## Y4HfZr3Sb4 (C2/m)
r²SCAN results
mean distance from Zr to its 8 nearest neighbours: 3.046 Å
mean distance from Hf to its 8 nearest neighbours: 3.039 Å